DFT results

Calculations on Ca4N2HBr (R-3m) with LDA yield a unit cell volume (hexagonal axes) of 406.5 Å³ and a number of formula units Z of 3.